Computed values

* ScSbTe₃ [Pnma, orthorhombic]: r2SCAN + spin-orbit coupling (remark: The undoped crystal's own electrons and holes change the coefficient by 10 μV/K or more up to 10¹⁸ per cm³ at 600 K and up to 10¹⁹ at 900 K, and the second set's often at heavier doping and lower temperature too. Those values hang on the gap, and on giving electrons and holes the same relaxation time. r2SCAN usually makes a gap too narrow. HSE06 gives these bands a gap of 0.95 eV) undoped Seebeck coefficient (600 K) -86 μV/K, undoped Seebeck coefficient (900 K) -33 μV/K
* Cu2CdIn2Se5 [Cm]: r2SCAN + spin-orbit coupling (remark: The undoped crystal's own electrons and holes change the coefficient by 10 μV/K or more up to 10¹⁹ per cm³ at 300 K, up to 10²⁰ at 600 K and up to 10²⁰ at 900 K, and the second set's often at heavier doping and lower temperature too. Those values, of which some even have their sign reversed, hang on the gap, and on giving electrons and holes the same relaxation time. r2SCAN can close a real gap. HSE06 gives these bands a gap of 0.58 eV) undoped Seebeck coefficient (best conducting, 300 K) 32 μV/K, undoped Seebeck coefficient (best conducting, 600 K) 22 μV/K, undoped Seebeck coefficient (best conducting, 900 K) 8 μV/K, undoped Seebeck coefficient (second, 300 K) -67 μV/K, undoped Seebeck coefficient (second, 600 K) -73 μV/K, undoped Seebeck coefficient (second, 900 K) -77 μV/K